Computed values

CaB2O3F2 (P31m)
functional: PBE
total magnetic moment: 0.00 μB per formula unit

Cr3Rh13 (Amm2)
functional: r2SCAN
remark: doubtful; other calculations of this phase find no net moment
total spin moment per formula unit: 4.42 μB

KNi2F7 (Imma)
functional: r2SCAN+U
total magnetic moment per formula unit: 2.0 μ_B

Rb2Ba3Si4Te4O24 (R-3)
functional: r2SCAN+rVV10
total magnetic moment per formula unit: 0.00 μB

YMoB4 (Pbam)
functional: r2SCAN+rVV10
net moment: 0.00 μB/formula unit

Sr3CaMg8(PO4)8 (P-3)
functional: PBE0
magnetic moment: 0.00 μB/formula unit

CsNpCuS3 (Cmcm)
functional: r2SCAN
magnetic moment per formula unit: 3.0 μB

CeN (Fm-3m)
functional: optB86b-vdW
total magnetic moment: 0.33 μB per formula unit